Crystal  Space group  Functional  Unit-cell volume (8 atoms) [Å³]
iron monoaluminide  P2<sub>1</sub>/m  r²SCAN  101.7